Within DFT-HSE06, CrWCl5F (P1) (remark: not the ground state; doubtful: it includes the strain energy of another functional's geometry) is found to have a formation energy referenced to the R-3 phases of CrWF$_{6}$ and CrWCl$_{6}$ of 45.61 meV per atom.